At the AM05 level, Zr2AuAl2 (space group P4/mbm) shows a density of states within about 0.2 eV of the Fermi energy of 0.377 states/eV per atom. According to DFT-LDA, Sc3GeN (space group Pm-3m) (under 3 GPa) has a density of states within about 0.2 eV of the Fermi energy of 0.527 states/eV per atom. According to r2SCAN meta-GGA, Na4SrCO (space group P-6m2) has a density of states within about 0.2 eV of the Fermi energy of 0.261 states/eV per atom. According to SCAN, Ru2GaP (space group P4/mmm) (cell parameters taken from Ru2AlP) has a density of states within about 0.2 eV of the Fermi energy of 0.175 states/eV per atom and an average v_F of 8.660 10⁵ m/s.